BaAgW2O8 (P-1) / r²SCAN / AFM ordering temperature (TN): 36 K / mean-field ordering temperature: 136 K / Curie–Weiss temperature: -153 K / magnon bandwidth: 112 meV / highest magnon speed: 97 km/s / slowest magnon speed: 4.1 km/s
Cs2Au3Tl (Pmma) / r²SCAN / spectral reflectance R(λ) at 450 nm: 46 % / spectral reflectance R(λ) at 550 nm: 47 % / spectral reflectance R(λ) at 633 nm: 47 % / spectral reflectance R(λ) at 650 nm: 47 %
Sc3AgGa3 (C2/m) / r²SCAN / Sc 3d orbital occupancy per atom: 1.7 / scandium 3d band centre (filled states only, Fermi level at zero): -1.48 eV / Ag 4d orbital occupancy per atom: 9.7 / silver 4d band centre (filled states only, Fermi level at zero): -5.54 eV / Ga 4s orbital occupancy per atom: 1.2 / gallium 4s band centre (filled states only, Fermi level at zero): -6.51 eV
YAu2Cd (Fm-3m) / r²SCAN / Y 4d orbital occupancy per atom: 2.4 / yttrium 4d band centre (filled states only, Fermi level at zero): -2.82 eV / Au 5d orbital occupancy per atom: 9.7 / gold 5d band centre (filled states only, Fermi level at zero): -4.80 eV / Cd 4d orbital occupancy per atom: 10 / cadmium 4d band centre (filled states only, Fermi level at zero): -9.15 eV
Zr2Ir3PtSi4 (P-4m2) / r²SCAN / theoretical Eg: 0.0 eV
Kr (Pm-3n) / vdW-DF2 / V/N: 49 Å³/atom
SrAu2InGa (P4/nmm) / r²SCAN / density of states at the Fermi level: 0.42 per eV per atom
BaInGaF6 (P3m1) / r²SCAN / nearest-neighbour Ga–F distance: 1.90 Å / nearest-neighbour In–F distance: 2.69 Å / nearest-neighbour Ba–F distance: 2.76 Å
Sc6Ru7Al16 (Fm-3m) / r²SCAN (remark: metallic, and in good metals electrons carry most of the heat) / K/G: 1.83 / P-wave velocity VP: 6.95 km/s / sound velocity vT (shear mode): 3.90 km/s / mean sound velocity vm: 4.35 km/s / Debye temp.: 512 K / minimum lattice thermal conductivity: 1.3 W/mK
CuMn2O6 (P-31m) / r²SCAN+U / Bader volume averaged over Cu sites: 8.2 Å³ / Bader volume averaged over Mn sites: 6.4 Å³ / Bader volume averaged over O sites: 10.6 Å³
Mo5B3 (102) (I4/mcm) / r²SCAN / γ_surf: 3.1 J/m^2
ZrO2 (P42/nmc), (100) surface, ending in half a plane of ZrO2 over ZrO2 / r²SCAN / lowest empty surface level below the bottom of the conduction band: 0.16 eV / mean of the two principal surface stresses (tension positive): 4.1 N/m